Calculated properties

* C8H10CuN6S2 (space group P-1): r2SCAN+rVV10 distance to the next valence band of its spin 0.04 eV